Calculated properties

GaS<sub>2</sub>Tl in #119 | HSEsol | unit cell volume (Z = 2): 180.0 Å³ | volume per atom: 22.50 Å³
SSe<sub>3</sub>TaW in #156 | HSE06+D3(BJ) | unit cell volume: 115.0 Å³ | number of atoms in the cell: 6 | volume per atom: 19.16 Å³
cinnabar-type CdTe in P3121 | bond-order (force field) | unit cell volume (Z = 3): 182.8 Å³
Ga<sub>3</sub>In<sub>4</sub>SeTe<sub>6</sub> in #2 | MACE-MPA-0 (machine-learned potential) | unit cell volume (Z = 1): 395.0 Å³
AgGaSc in #38 | MACE-MPA-0 (machine-learned potential) | unit cell volume: 112.9 Å³ | number of formula units Z: 2
SrPt2Cu3 in P6/mmm | DFT-HSE06 | unit cell volume (Z = 1): 103.5 Å³
HgSb<sub>2</sub>Te<sub>5</sub>Tl<sub>2</sub> in #8 | r2SCAN+rVV10 | unit cell volume: 674.4 Å³ | number of atoms in the cell: 20
MgSnO2 in P4/nmm | DFT (LDA) | unit cell volume (Z = 2): 132.9 Å³ | volume per atom: 16.61 Å³